DFT results

ordered LuGa0.5Al0.5O3 in Cm, #8 by vdW-DF-cx → unit cell volume 234.7 Å³, number of atoms in the cell 20
YIr2In in P63/mmc by r2SCAN → unit cell volume (8 atoms) 158.6 Å³, volume per atom 19.82 Å³
HgCuSCl in P2/m, #10 by r2SCAN → unit cell volume 176.2 Å³, number of formula units Z 2
Sc4C3 in I-43d, #220 by r²SCAN+rVV10 → unit cell volume (28 atoms) 370.4 Å³
Al2PAs in Pmn21 by PET-OMat-S (machine-learned potential) → unit cell volume (8 atoms) 177.2 Å³
Sr2Se3S3 in P1, #1 by r2SCAN → unit cell volume 215.4 Å³, number of formula units Z 1, volume per atom 26.92 Å³
Al2TaTi3C2 in P3m1, #156 by r2SCAN → unit cell volume (Z = 1) 111.4 Å³
La2BiInN2 in R3m by HSE06 → unit cell volume (hexagonal axes) 442.1 Å³, number of formula units Z 3, volume per atom 24.56 Å³
Pd8Co in I4/mmm, #139 by r2SCAN → unit cell volume (18 atoms) 263.3 Å³
V2MnTe6 in C2/m, #12 by r²SCAN+rVV10 → unit cell volume 470.7 Å³, number of atoms in the cell 18
PdY2Sb2 in R3m, #160 by r2SCAN → unit cell volume (hexagonal axes) 398.2 Å³, number of formula units Z 3
GaOsZr in P-62m, #189 by SevenNet-l3i5 (machine-learned potential) → unit cell volume 150.4 Å³, number of formula units Z 3, volume per atom 16.71 Å³
Li2O3 in Pn-3m by LDA → unit cell volume 81.61 Å³, number of atoms in the cell 10, volume per atom 8.161 Å³
BeCu4Ho in P-6m2, #187 by r2SCAN → unit cell volume 82.98 Å³, number of atoms in the cell 6, volume per atom 13.83 Å³
FePtNi4 in C2/m by PET-OMat-S (machine-learned potential) → unit cell volume (12 atoms) 141.7 Å³
V3B3C in Cmcm by r²SCAN+D3(BJ) → unit cell volume 234.3 Å³, number of formula units Z 4
SnCsI2Br in Pmmm, #47 by optB88-vdW → unit cell volume (5 atoms) 224.7 Å³
Ag2HgTeBr2 in Cmc21 by r²SCAN+rVV10 → unit cell volume 670.3 Å³, number of atoms in the cell 24, volume per atom 27.93 Å³
GaNiRuMn in F-43m, #216 by MACE-MPA-0 (machine-learned potential) → unit cell volume (16 atoms) 211.2 Å³
CuIn3P2Se2 in P-4m2 by PBEsol → unit cell volume 198.4 Å³, number of atoms in the cell 8, volume per atom 24.80 Å³
Au2N4TeSe in P1, #1 by rev-vdW-DF2 → unit cell volume 199.5 Å³, number of formula units Z 1
MoAuAl in P4122 by r2SCAN → unit cell volume 190.0 Å³, number of formula units Z 4, volume per atom 15.83 Å³
spinel Ga2MgO4 by GFN1-xTB (tight binding) → unit cell volume 617.6 Å³, number of formula units Z 8
PtNiF6 in R-3, #148 by r2SCAN → unit cell volume (hexagonal axes) 285.2 Å³, number of formula units Z 3, volume per atom 11.89 Å³
Hf2N in Pnnm by r2SCAN → unit cell volume (Z = 2) 91.89 Å³
Ra2Nb4O7 in I4/mmm by r2SCAN → unit cell volume 389.5 Å³, number of formula units Z 2
MgPd2Cu in Fm-3m by HSE06 → unit cell volume 231.1 Å³, number of formula units Z 4
Ga2ZnZr in P42/mmc, #131 by r2SCAN → unit cell volume (8 atoms) 131.9 Å³
InNi2Y5 in I4/mcm, #140 by r2SCAN → unit cell volume 796.2 Å³, number of atoms in the cell 32, volume per atom 24.88 Å³
Pt2NiZr in P4/mmm, #123 by r2SCAN → unit cell volume (Z = 1) 60.92 Å³
Sc2ZrC2 in P-3m1 by r2SCAN → unit cell volume (5 atoms) 80.00 Å³
Hg2AgBSe4 in I-4, #82 by HSE06 → unit cell volume 385.3 Å³, number of atoms in the cell 16